Computed values

| crystal | space group | functional | C–O nearest-neighbor distance [Å] | Bi–O nearest-neighbor distance [Å] | Na–O nearest-neighbor distance [Å] |
|---|---|---|---|---|---|
| NaBi(CO3)2 | C2/c, #15 | DFT-r2SCAN | 1.28 | 2.30 | 2.38 |